Simulation summary

Sc3CoAl3Sn2 (P-62m) by DFT-PBEsol → unit cell volume (9 atoms) 167.0 Å³
Li2Zn4W4SiO16F6 (C2/m) by r2SCANh → unit cell volume 721.4 Å³, number of atoms in the cell 66, volume per atom 10.93 Å³
HgMg5Te6 (Cm) by DFT (r2SCAN) → unit cell volume (Z = 2) 815.9 Å³, volume per atom 34.00 Å³
Cs3Te2Cl2 (I4/mmm) by r2SCAN+rVV10 → unit cell volume 536.1 Å³, number of atoms in the cell 14, volume per atom 38.29 Å³
Ba2ZnS3 (Pnma) by DFT-PBE → unit cell volume (Z = 4) 659.5 Å³
NbMoCr4 (F-43m) by DFT-PBEsol → unit cell volume (Z = 4) 314.1 Å³
Cu2CoSnS4 (copper cobalt tin sulfide) (I-42m) by DFT (r2SCAN) → unit cell volume 311.0 Å³, number of atoms in the cell 16
YNiAl (P-62m) by r2SCAN0 → unit cell volume 161.8 Å³, number of formula units Z 3
Ti8Mo3Ge4C9 (R-3m) by DFT-PBEsol → unit cell volume (hexagonal axes, Z = 3) 841.7 Å³
W2Be17 (R-3m) by DFT (r2SCAN) → unit cell volume (hexagonal axes) 482.2 Å³, number of atoms in the cell 57
Sn2OS (P4/nmm) by r2SCAN+rVV10 → unit cell volume (8 atoms) 175.0 Å³
SrZnSbH (P3m1) by DFT (r2SCAN) → unit cell volume 85.83 Å³, number of formula units Z 1